crystal  space group  theory  remark  magnetic moment per formula unit [μB]
CaHPd  Pmma  r²SCAN  -  0.00
La2Ru2Si2O  P-4m2  GGA-PBEsol  the magnetic order is undecided  0.53
Ni5RbSb3  Cmcm  r²SCAN  -  0.00
AsS6Sb3  Pmc21  r2SCAN+rVV10  -  0.00